Ti2Co [Cmcm] by r²SCAN -> real relative permittivity (n² − k²) at 633 nm 2.1, imaginary part of the dielectric function at 633 nm 26